Compound & Space group & Functional & Remark & Result & measured \\
\hline
L12 TaRh3 & Pm-3m & DFT (r2SCAN) & metallic, and in good metals electrons carry most of the heat & electronic heat conductivity λ$_{e}$ at 300 K by the Wiedemann–Franz–Lorenz law 87 W/(m·K); bulk-to-shear modulus ratio 1.74; longitudinal wave speed c$_{L}$ 6.00 km/s; shear-wave speed c$_{s}$ 3.43 km/s; mean sound velocity v$_{m}$ 3.81 km/s; θ$_{D}$ 466 K; minimum phonon thermal conductivity 1.2 W/(m·K) & - \\
Ti2CuB2 & Cmmm & DFT (r2SCAN) & metallic, and in good metals electrons carry most of the heat & electronic heat conductivity λ$_{e}$ at 300 K by the Wiedemann–Franz–Lorenz law 42 W/(m·K); bulk-to-shear modulus ratio 1.31; longitudinal wave speed c$_{L}$ 8.41 km/s; shear-wave speed c$_{s}$ 5.17 km/s; mean sound velocity v$_{m}$ 5.70 km/s; θ$_{D}$ 769 K; minimum phonon thermal conductivity 2.1 W/(m·K) & - \\
Nb$_{6}$RuIn & Pm$\bar{3}$ & DFT (r2SCAN) & metallic, and in good metals electrons carry most of the heat & electronic heat conductivity λ$_{e}$ at 300 K by the Wiedemann–Franz–Lorenz law 13 W/(m·K); bulk-to-shear modulus ratio 2.37; longitudinal wave speed c$_{L}$ 5.73 km/s; shear-wave speed c$_{s}$ 2.98 km/s; mean sound velocity v$_{m}$ 3.33 km/s; θ$_{D}$ 381 K; minimum phonon thermal conductivity 0.96 W/(m·K) & - \\
NbRuCu$_{4}$ & F$\bar{4}$3m & DFT (r2SCAN) & metallic, and in good metals electrons carry most of the heat & electronic heat conductivity λ$_{e}$ at 300 K by the Wiedemann–Franz–Lorenz law 29 W/(m·K); bulk-to-shear modulus ratio 2.65; longitudinal wave speed c$_{L}$ 5.69 km/s; shear-wave speed c$_{s}$ 2.85 km/s; mean sound velocity v$_{m}$ 3.20 km/s; θ$_{D}$ 409 K; minimum phonon thermal conductivity 1.2 W/(m·K) & - \\
ThIr2Ge2 & P4/nmm & DFT (r2SCAN) & metallic, and in good metals electrons carry most of the heat & electronic heat conductivity λ$_{e}$ at 300 K by the Wiedemann–Franz–Lorenz law 11 W/(m·K); longitudinal wave speed c$_{L}$ 4.52 km/s; shear-wave speed c$_{s}$ 2.25 km/s; mean sound velocity v$_{m}$ 2.52 km/s; θ$_{D}$ 285 K; minimum phonon thermal conductivity 0.72 W/(m·K) & - \\
Nb$_{2}$VAu$_{2}$ & I4/mmm & DFT (r2SCAN) & metallic, and in good metals electrons carry most of the heat & electronic heat conductivity λ$_{e}$ at 300 K by the Wiedemann–Franz–Lorenz law 16 W/(m·K); bulk-to-shear modulus ratio 4.59; longitudinal wave speed c$_{L}$ 4.42 km/s; shear-wave speed c$_{s}$ 1.82 km/s; mean sound velocity v$_{m}$ 2.06 km/s; θ$_{D}$ 239 K; minimum phonon thermal conductivity 0.68 W/(m·K) & - \\
Ba$_{2}$PdCuP$_{2}$ & P$\bar{6}$m2 & DFT (r2SCAN) & metallic, and in good metals electrons carry most of the heat & electronic heat conductivity λ$_{e}$ at 300 K by the Wiedemann–Franz–Lorenz law 23 W/(m·K); bulk-to-shear modulus ratio 1.88; longitudinal wave speed c$_{L}$ 4.46 km/s; shear-wave speed c$_{s}$ 2.49 km/s; mean sound velocity v$_{m}$ 2.77 km/s; θ$_{D}$ 286 K; minimum phonon thermal conductivity 0.63 W/(m·K) & - \\
L12 ZrRh3 & Pm-3m & DFT (r2SCAN) & metallic, and in good metals electrons carry most of the heat & electronic heat conductivity λ$_{e}$ at 300 K by the Wiedemann–Franz–Lorenz law 62 W/(m·K); bulk-to-shear modulus ratio 1.91; longitudinal wave speed c$_{L}$ 5.98 km/s; shear-wave speed c$_{s}$ 3.32 km/s; mean sound velocity v$_{m}$ 3.70 km/s; θ$_{D}$ 444 K; minimum phonon thermal conductivity 1.1 W/(m·K) & Debye temperature = 436 K (calorimetric) \\
Ba$_{2}$Nb$_{5}$O$_{9}$ & P4/mmm & DFT (r2SCAN) & metallic, and in good metals electrons carry most of the heat & electronic heat conductivity λ$_{e}$ at 300 K by the Wiedemann–Franz–Lorenz law 31 W/(m·K); bulk-to-shear modulus ratio 1.68; longitudinal wave speed c$_{L}$ 7.12 km/s; shear-wave speed c$_{s}$ 4.10 km/s; mean sound velocity v$_{m}$ 4.56 km/s; θ$_{D}$ 572 K; minimum phonon thermal conductivity 1.5 W/(m·K) & - \\
Ni$_{4}$RhAl$_{5}$ & P4/mmm & DFT (r2SCAN) & metallic, and in good metals electrons carry most of the heat & electronic heat conductivity λ$_{e}$ at 300 K by the Wiedemann–Franz–Lorenz law 89 W/(m·K); bulk-to-shear modulus ratio 2.07; longitudinal wave speed c$_{L}$ 6.82 km/s; shear-wave speed c$_{s}$ 3.70 km/s; mean sound velocity v$_{m}$ 4.13 km/s; θ$_{D}$ 536 K; minimum phonon thermal conductivity 1.5 W/(m·K) & - \\
Ca$_{2}$PdGe & Amm2 & DFT (r2SCAN) & metallic, and in good metals electrons carry most of the heat & electronic heat conductivity λ$_{e}$ at 300 K by the Wiedemann–Franz–Lorenz law 14 W/(m·K); bulk-to-shear modulus ratio 3.04; longitudinal wave speed c$_{L}$ 3.95 km/s; shear-wave speed c$_{s}$ 1.89 km/s; mean sound velocity v$_{m}$ 2.13 km/s; θ$_{D}$ 216 K; minimum phonon thermal conductivity 0.50 W/(m·K) & - \\
PdBe5 & F-43m & DFT (r2SCAN) & metallic, and in good metals electrons carry most of the heat & electronic heat conductivity λ$_{e}$ at 300 K by the Wiedemann–Franz–Lorenz law 31 W/(m·K); bulk-to-shear modulus ratio 1.07; longitudinal wave speed c$_{L}$ 8.51 km/s; shear-wave speed c$_{s}$ 5.49 km/s; mean sound velocity v$_{m}$ 6.03 km/s; θ$_{D}$ 866 K; minimum phonon thermal conductivity 2.5 W/(m·K) & - \\